{"compound": "manganese palladium telluride Mn2Pd9Te", "space_group": "P4/mmm, no. 123", "method": "r²SCAN", "states at the Fermi level per eV per atom of its element (Mn 3d)": 0.19, "states at the Fermi level per eV per atom of its element (Pd 4d)": 0.72, "states at the Fermi level per eV per atom of its element (Te 5s)": 0.039, "states at the Fermi level per eV per atom of its element (Te 5p)": 0.71}